DFT results

Crystal, Symmetry, Functional, Remark, Result
YNi2Sb2, P4/nmm, r2SCAN, -, conventional cell volume (10 atoms) 191.8 Å³; volume per atom 19.18 Å³
UPS, I4/mmm, PBEsol, -, cell volume V 212.5 Å³; number of formula units Z 4
cubic Laves phase HfCo2, -, r2SCAN+rVV10, -, cell volume 323.8 Å³; number of formula units Z 8; volume per atom 13.49 Å³
La3TeS2, P-3m1, r2SCAN, -, cell volume 169.5 Å³; number of formula units Z 1
Sc2AgGa, P4/mmm, r2SCAN, -, cell volume (Z = 1) 77.31 Å³
TiMoN2, R-3m, r2SCAN, -, unit cell volume (hexagonal axes) 116.9 Å³; number of formula units Z 3
W2Co5Mo, Cmmm, PBEsol, -, conventional cell volume 192.3 Å³; number of atoms in the cell 16
Mn2IrCoGe2, P-6m2, PBEsol, -, conventional cell volume 77.04 Å³; number of formula units Z 1
BaGa5Si3, Pm, r2SCAN, -, unit-cell volume 1568 Å³; number of atoms in the cell 72
MgHgS2, Pna21, r2SCAN, -, unit cell volume 388.2 Å³; number of formula units Z 4
Ni8Al, I4/mmm, HSE06, doubtful, unit cell volume 202.8 Å³; number of atoms in the cell 18
Hf2ZrCN2, P-3m1, PET-OMat-S (machine-learned potential), -, unit cell volume (Z = 1) 72.76 Å³
YAsSe2Te2, P-6m2, PBE+D3(BJ), -, conventional cell volume 161.6 Å³; number of atoms in the cell 6
Sc4C3, I-43d, PET-OMat-S+D3(BJ) (machine-learned potential), -, unit cell volume 363.7 Å³; number of formula units Z 4
Ga6AlSb7, Imm2, CHGNet 0.3.0 (machine-learned potential), -, unit cell volume 837.3 Å³; number of atoms in the cell 28
TiWN2, P3m1, LDA, -, volume of the conventional unit cell 115.5 Å³; number of atoms in the cell 12
NaCdPSe4, I-4, LDA, -, volume of the unit cell (Z = 2) 394.9 Å³
CdZnSeTe, Pmm2, BLYP+D3, -, volume of the conventional unit cell 116.5 Å³; number of formula units Z 1
X1-lanthanum oxyorthosilicate, -, PBE0, -, unit cell volume (Z = 4) 470.4 Å³; volume per atom 14.70 Å³
Sr12Ag6Al, Im-3, r2SCAN, -, cell volume (38 atoms) 1411 Å³
dihafnium nitride, P42/mnm, PBEsol, -, volume of the conventional unit cell (Z = 2) 90.07 Å³
lanthanum lutetium oxide, R3c, HSE06, -, "unit cell volume (hexagonal axes, 30 atoms) 453.0 Å³; volume per atom 15.10 Å³"
MnV5Cr2, I4/mmm, r2SCAN+rVV10, "doubtful: a missing or small moment may come from starting with too little spin, or none", unit-cell volume 194.4 Å³; number of formula units Z 2
FeB, P-6m2, SCAN, -, volume of the conventional unit cell 15.95 Å³; number of formula units Z 1
Ba2SbO2Se2, I4/mmm, r2SCAN, -, cell volume V 324.9 Å³; number of formula units Z 2; volume per atom 23.21 Å³
TiCu4Cd, F-43m, MACE-MPA-0 (machine-learned potential), -, unit cell volume (24 atoms) 334.9 Å³
YbTiWO6, P4mm, PET-OMat-S (machine-learned potential), -, unit-cell volume (Z = 1) 117.9 Å³
YGaAl, P63/mmc, r2SCAN, -, conventional cell volume 248.2 Å³; number of atoms in the cell 12
Mo7CS16, Cm, r2SCAN+D4, -, unit-cell volume 867.4 Å³; number of atoms in the cell 48; volume per atom 18.07 Å³
zincblende SiGe, -, PBEsol, -, unit cell volume (8 atoms) 171.6 Å³
MgNb2Ir2, P4/mbm, PBEsol, -, unit cell volume 170.2 Å³; number of formula units Z 2
Sr4Mg2SbAs3, Cm, WC, -, unit cell volume (20 atoms) 594.5 Å³